We ran HSE06+SOC on Sb₂Te₃ (antimony telluride) in #164 and found that its intrinsic Seebeck coefficient at 300 K is -48 uV/K, its intrinsic Seebeck coefficient at 600 K is -21 uV/K and its intrinsic Seebeck coefficient at 900 K is -10 uV/K.

We ran r2SCAN on Zn₇Sn(SH)₈Cl₈ in #1 and found that its compression modulus is 11 GPa.